With r2SCAN+rVV10, we obtain for a-Ta0.7La0.3O2.2 (remark: a learned potential made the glass; this method failed its lab check; its conductivities tend to be low) an AF thermal conductivity at 600 K of 0.804 W/(m·K).

Calculations on a-Bi0.5Ta0.5O2 with r2SCAN+rVV10 (remark: a learned potential made the glass; this method failed its lab check; its conductivities tend to be low) yield an AF thermal conductivity at 600 K of 0.662 W/(m·K).

With r2SCAN+rVV10, we obtain for amorphous Ge28As21Se51 (remark: a learned potential made the glass; this method failed its lab check; its conductivities tend to be low) an AF thermal conductivity at 600 K of 0.168 W/(m·K).

Calculations on a-Ge0.75Nb0.18Bi0.07O2.055 with r2SCAN+rVV10 (remark: a learned potential made the glass; the cells have voids; this method failed its lab check; its conductivities tend to be low) yield an AF thermal conductivity at 600 K of 0.595 W/(m·K).

Calculations on a-Ge8S83Se9 with r2SCAN+rVV10 (remark: a learned potential made the glass; this method failed its lab check; its conductivities tend to be low) yield an AF thermal conductivity at 100 K of 0.132 W/(m·K), an AF thermal conductivity at 150 K of 0.141 W/(m·K), an AF thermal conductivity at 200 K of 0.145 W/(m·K), an AF thermal conductivity at 250 K of 0.147 W/(m·K), an AF thermal conductivity at 400 K of 0.150 W/(m·K) and an AF thermal conductivity at 500 K of 0.151 W/(m·K).

Calculations on a-As21S79 with r2SCAN+rVV10 (remark: a learned potential made the glass; this method failed its lab check; its conductivities tend to be low) yield an AF thermal conductivity at 100 K of 0.140 W/(m·K), an AF thermal conductivity at 150 K of 0.150 W/(m·K), an AF thermal conductivity at 200 K of 0.155 W/(m·K), an AF thermal conductivity at 250 K of 0.158 W/(m·K), an AF thermal conductivity at 400 K of 0.161 W/(m·K) and an AF thermal conductivity at 500 K of 0.162 W/(m·K).

Calculations on amorphous In62Ga38 oxide with r2SCAN+rVV10 (remark: a learned potential made the glass; this method failed its lab check; its conductivities tend to be low) yield an AF thermal conductivity at 600 K of 0.896 W/(m·K).

With r2SCAN+rVV10, we obtain for an amorphous solid of 25.0% Na2O, 75.0% SiO2 by moles (remark: a learned potential made the glass; this method failed its lab check; its conductivities tend to be low) an AF thermal conductivity at 100 K of 0.414 W/(m·K), an AF thermal conductivity at 150 K of 0.549 W/(m·K), an AF thermal conductivity at 200 K of 0.638 W/(m·K), an AF thermal conductivity at 250 K of 0.701 W/(m·K), an AF thermal conductivity at 400 K of 0.813 W/(m·K) and an AF thermal conductivity at 500 K of 0.854 W/(m·K).

Calculations on a-Ge0.5S0.5 with r2SCAN+rVV10 (remark: a learned potential made the glass; this method failed its lab check; its conductivities tend to be low) yield an AF thermal conductivity at 600 K of 0.263 W/(m·K).

With r2SCAN+rVV10, we obtain for a-Ge23Sb18Se41Si18 (remark: a learned potential made the glass; this method failed its lab check; its conductivities tend to be low) an AF thermal conductivity at 600 K of 0.161 W/(m·K).

Calculations on a-Si0.72Al0.28O1.86 with r2SCAN+rVV10 (remark: a learned potential made the glass; this method failed its lab check; its conductivities tend to be low) yield an AF thermal conductivity at 600 K of 1.14 W/(m·K).

Calculations on an amorphous solid of 53.5% N, 46.5% Si by atoms, at 2.68 g/cm³ with r2SCAN+rVV10 (remark: a learned potential made the glass; this method failed its lab check; its conductivities tend to be low) yield an AF thermal conductivity at 100 K of 0.472 W/(m·K), an AF thermal conductivity at 150 K of 0.753 W/(m·K), an AF thermal conductivity at 200 K of 0.965 W/(m·K), an AF thermal conductivity at 250 K of 1.12 W/(m·K), an AF thermal conductivity at 400 K of 1.38 W/(m·K) and an AF thermal conductivity at 500 K of 1.47 W/(m·K).